Simulation summary

r²SCAN gives Ti2Pd2Au3 (C2/m) an interband ε2 (3 eV) of 17 and an interband ε2 (5 eV) of 8.0.